First-principles data

- amorphous Al29Hf27Sr27Si17 oxynitride with 19% N: r²SCAN with HSE06's shift (remark: a learned potential made the glass) computed Tauc optical gap 4.302 eV, real part of the refractive index at 633 nm 1.872
- a-Sn–Ge–Te (8 at.% Sn, 28 at.% Ge and 64 at.% Te): r²SCAN with HSE06's shift (remark: a learned potential made the glass; this method failed a lab check: Tauc gap, between like materials) computed Tauc optical gap 0.321 eV